Calculated properties

triclinic Ag2ZnAsSe3S (P1, no. 1) | PBEsol | unit cell volume: 192.3 Å³ | number of formula units Z: 1
monoclinic In3Ga3SSe5 (Cm, no. 8) | HSE06+D3 | cell volume V: 652.0 Å³ | number of atoms in the cell: 24